| Crystal | Space group | System | Theory | Remark | Result | expt. |
|---|---|---|---|---|---|---|
| rhombohedral AgScSe2 | R-3m | - | r²SCAN+rVV10 | - | B_0 73 GPa | - |
| NaHSe | R3m | - | PBE | - | enthalpy of formation -0.6 eV atom⁻¹ | NaHSe (phase not stated): formation enthalpy = -27.8 kcal/mol, or -0.402 eV/atom (298 K) |
| C15 TaV2 | - | - | PET-MAD-S 1.6 (machine-learned potential) | - | softest optical mode frequency at q = 0 (negative if unstable) 146.3 cm^-1 | - |
| monoclinic Cd2P3Cl | C2/c | - | PBE | - | crystal density 4.20 g/cm3; ΔE vs. competing phases 9 meV atom⁻¹; cohesive energy E_c 2.62 eV atom⁻¹ | - |
| GaAs | - | at 6 GPa | PBEsol | - | unit cell dimension a 5.525 angstrom; crystal density 5.697 g/cm3; mean nearest-neighbour distance 2.392 angstrom; d_min(As–first shell) 2.392 angstrom; longest As bond length in the first coordination shell 2.392 angstrom; volumetric change -7.028 % | GaAs (F-43m) at ambient pressure: a = 5.653 Å (300 K); GaAs (zincblende, F-43m) at ambient pressure: density = 5.316 g/cm³ (300 K) |
| orthorhombic V3PN | Cmcm | - | PBE | - | B_0 231 GPa | - |
| tetragonal Al(OH)F2 | I4_122 | - | PBE | - | enthalpy of formation -2.7 eV atom⁻¹ | - |
| orthorhombic Ba12Mg3Ir2 | Immm | - | r2SCAN | - | net magnetization 0.2 μ_B/atom | - |
| rhombohedral SrBe2(PO4)2 | R3 | - | r2SCAN | - | crystal density 2.95 g/cm3; ΔE vs. competing phases 54 meV atom⁻¹; cohesive energy E_c 5.86 eV atom⁻¹ | SrBe2(PO4)2 (strontiohurlbutite, P21/c): density = 3.244 g/cm³ (calculated from X-ray cell, X-ray diffraction) |
| tetragonal ScRh4Al4Si4 | I4/mmm | - | PBE | - | crystal density 5.85 g/cm3; ΔE vs. competing phases 172 meV atom⁻¹; cohesive energy E_c 5.17 eV atom⁻¹; electronic DOS g(E_F) 0.37 per eV per atom | - |
| YFe6Sn4Ge2 | P6/mmm | - | r2SCAN | - | crystal density 8.09 g/cm3; ΔE vs. competing phases 47 meV atom⁻¹; cohesive energy E_c 4.22 eV atom⁻¹; electronic DOS g(E_F) 0.45 per eV per atom | - |
| cubic EuO | Fm-3m | - | r2SCAN | - | net magnetization 3.5 μ_B/atom | saturation moment per atom = 3.5 μB (cubic) |
| hexagonal CoNb3S6 | P6_322 | - | r2SCAN | - | crystal density 5.03 g/cm3; ΔE vs. competing phases -13 meV atom⁻¹; cohesive energy E_c 5.38 eV atom⁻¹; electronic DOS g(E_F) 0.34 per eV per atom | density = 5.14 g/cm³ (X-ray) |
| cubic Li7Zn5Ge3 | P-43m | - | PBEsol | - | crystal density 4.52 g/cm3; electronic DOS g(E_F) 0.16 per eV per atom | - |
| trigonal ordered In0.5Ga0.5N | P3m1 | +2.4% biaxial strain in the (0001) plane, other dimensions held | PBEsol | doubtful: the gap is so narrow that the bands may be inverted | harmonic mean of the directional hole effective masses 0.090 m0 | - |
| hexagonal ScCuSi | P-62m | - | r2SCAN | - | highest zone-centre vibrational wavenumber excluding the longitudinal-optical (LO) shift 383 cm^-1; lowest optical phonon frequency 123 cm^-1; r.m.s. frequency √⟨ω²⟩ of the vibrational modes 237 cm^-1 | - |